Computed values

compound & space group & case & method & remark & result \\
\hline
C13H14N2O6S & P-1 & - & r2SCAN+rVV10 & - & N 2p orbital occupancy per atom 3.9; centre of gravity of the occupied N 2p states with respect to the top of the valence band -7.84 eV; S 3p orbital occupancy per atom 1.5; centre of gravity of the occupied S 3p states with respect to the top of the valence band -7.03 eV \\
calcium acid pyrophosphate (CaH2P2O7) & C2/c & C dopant on an O site (CO), Wyckoff site 4e at 0, 0.53, 0.25, growth conditions giving the lowest defect formation energy & r2SCAN with HSE06 band edges & further charges may be stable & ΔH_f (E_F = E_VBM + E_g/2) 5.28 eV \\
Mg2AuAg & P4/mmm & Cu substituting for Mg, 1 in 16 & DFT-PBEsol & - & density of states within about 0.4 eV of the Fermi energy 0.276 states/eV per atom \\
CaPt4Si2 & P4_2/mnm & - & DFT-r2SCAN & - & shear strain γ at the maximum of the stress–strain curve 15 %; ideal shear strength on the (001) plane along the a axis 6.4 GPa \\
Rb2TeCl4Br2 & I4/mmm & +1.6% strain along the [110] axis, no transverse cell relaxation & DFT-HSE06 & - & computed minimum direct band gap 3.342 eV; direction-averaged hole mass m_h (harmonic mean) 1.412 m₀ \\
AgC5O3NH4S & C2 & mobile holes (h⁺) & r2SCAN with spin–orbit coupling & The holes are so heavy that they may hop rather than move in bands, which the calculation assumes & 600 K Seebeck coefficient when doped to 1e+18 carriers per cubic centimeter 769 uV/K; 600 K Seebeck coefficient when doped to 1e+19 carriers per cubic centimeter 570 uV/K; 600 K Seebeck coefficient when doped to 1e+20 carriers per cubic centimeter 372 uV/K; 600 K Seebeck coefficient when doped to 1e+21 carriers per cubic centimeter 172 uV/K \\
Zn2GaAl4 & R-3m & - & DFT-r2SCAN & - & incompressibility 86 GPa \\
CuCoO3 & R-3 & - & r2SCAN+U & - & C15 1.3 GPa \\
Ca4MgTa3N8 & R-3m & - & DFT-r2SCAN & - & bare intraband plasma frequency ħω_p 3.40 eV; lowest principal unscreened plasma frequency 3.18 eV; energy of the lowest-lying plasmon 1.16 eV; energy width of the transparent range above the plasmon 0.09 eV; absorptance averaged over the solar spectrum in the opaque limit 69 %; visible light transmission (VLT) through a 10 nm film 72 % \\
In2SiTe & I-42d & - & r2SCAN and r2SCAN+rVV10 & - & static relative permittivity 15.0 \\
Mg3In4Al & I4/mmm & - & DFT-r2SCAN & - & imaginary part of the interband dielectric function at 0.5 eV 103; imaginary part of the interband dielectric function at 0.75 eV 54; imaginary part of the interband dielectric function at 1 eV 64; imaginary part of the interband dielectric function at 1.25 eV 44; imaginary part of the interband dielectric function at 1.5 eV 39; imaginary part of the interband dielectric function at 2 eV 20 \\
CaY2O4 & Pnma & - & DFT-r2SCAN & - & V_zz(Ca) 1.67 ×10²¹ V/m²; asymmetry parameter of the electric field gradient at Ca 0.06; Ca quadrupolar coupling magnitude 1.64 MHz; highest-frequency Ca NQR line 0.352 MHz \\